First-principles data

When LiNbO3-type ScFeO3 is calculated with DFT-PBEsol (remark: the magnetic order is undecided), the magnetic moment is 0.00 μB/formula unit. We ran r2SCAN+U on orthorhombic CuGdLaO4 (No. 57) and found that its magnetic moment is 0.00 μB/formula unit. When orthorhombic Pt4Ac3Ge4 (No. 71) is calculated with DFT-r2SCAN, the magnetic moment is 0.00 μB/formula unit. When monoclinic Pt6RhFe3 (No. 11) is calculated with DFT-r2SCAN, the magnetic moment is 13.47 μB/formula unit. We ran DFT-r2SCAN on orthorhombic V2Sr4CO9 (No. 44) (remark: another spin order may be lower) and found that its magnetic moment is 4.0 μB/formula unit. We ran PBEsol+SOC on Fe3Pt2Pd (P2/m) (remark: another spin order may be lower) and found that its magnetic moment is 9.58 μB/formula unit. We ran DFT-r2SCAN on Sn2PS (P4/mmm) and found that its magnetic moment is 0.00 μB/formula unit. We ran DFT-r2SCAN on tetragonal GeSi2N4 (No. 122) and found that its magnetic moment is 0.00 μB/formula unit. When Ru7RhPt2 (R3m) is calculated with DFT-r2SCAN, the magnetic moment is 0.00 μB/formula unit. When hexagonal gallium(II) oxide (No. 194) is calculated with DFT-r2SCAN, the magnetic moment is 0.00 μB/formula unit. We ran B3LYP on tetragonal Cu2SrO2 (No. 141) and found that its magnetic moment is 0.00 μB/formula unit. We ran r2SCAN+U on monoclinic V2TiCr2O10 (No. 11) (remark: the magnetic order is undecided) and found that its magnetic moment is 0.00 μB/formula unit.